Au₂SbAs in R3̄m | r2SCAN | ħω_p 7.73 eV | RMS Fermi velocity 10.5 ×10⁵ m/s | electrical resistivity times electron MFP 9.29 ×10⁻¹⁶ Ω m² | smallest principal plasma frequency 7.05 eV | max. plasma freq. 8.04 eV | ρ0λ along the best axis 8.67 ×10⁻¹⁶ Ω m²
Cs₂HgTe in Fm3̄m | LDA | E_form -0.78 eV per atom
VCo in Pm3̄m, +3% uniaxial deformation along [111], cell otherwise fixed | HSE03 | density of states within about 0.2 eV of the Fermi energy 0.283 states/eV per atom | spin polarization near the Fermi level 58.80 % | maximum spin magnetic moment on a single atom 1.828 μB
InS in P63/mmc, at 600 K | r2SCAN+rVV10 | κL 4.7 W m⁻¹ K⁻¹ | κL (isotopically pure) 4.7 W m⁻¹ K⁻¹ | polycrystalline lattice thermal conductivity (100 nm grain size) 3.1 W m⁻¹ K⁻¹ | lattice component of thermal diffusivity 3.1 mm²/s | isochoric heat capacity per unit volume 1.53 MJ/(m³ K) | anharmonic phonon linewidth as a percentage of phonon frequency (weighted by heat capacity) 1.8
Sr₃PbSe₄ in Pm3̄m | the RPA on formation and cohesion (on r2SCAN's orbitals) | RPA formation energy -1.94 eV per atom | E_coh (RPA) 4.07 eV per atom
SrCaCoF₇(100) surface in Pnma, top layer F, then CaF₄ | r2SCAN+U | surface energy 0.61 J m⁻²
Pb₃CdS₂Se₂(112̄0) surface in R3̄m, slab thickness = 10.4 Å | HISS+SOC | theoretical bandgap 0.84 eV
RbSm₂CuSe₄ in Cmcm, 300 K | r2SCAN+rVV10 | phonon thermal conductivity along the a axis 2.9 W m⁻¹ K⁻¹ | lattice thermal conductivity along the b axis 1.6 W m⁻¹ K⁻¹ | LTC along the c-axis 1.6 W m⁻¹ K⁻¹
AgIn4AlTe8 in P-42m | r2SCAN+rVV10 | elastic constant C11 43.4 GPa | elastic constant C12 25.4 GPa | elastic constant C13 22.9 GPa | elastic constant C33 39.4 GPa | elastic constant C44 19.0 GPa | elastic constant C66 22.5 GPa
C₁₂H₁₃NO₄ in P1̄ | r2SCAN+rVV10 | band gap pressure coefficient -75.2 meV/GPa | theoretical ∂Eg/∂(ln V) 0.77 eV | theoretical hydrostatic deformation potential of the lowest direct gap (dE/d ln V) 0.53 eV | incompressibility K 10.3 GPa
MgPd₂As in Fm3̄m | PET-OMAD-S (machine-learned potential) | E_form -0.50 eV per atom
Rh₂PdZn₃ in P4/mmm, under an applied pressure of 12 GPa | PBEsol | density of states within about 0.2 eV of the Fermi energy 0.380 states/eV per atom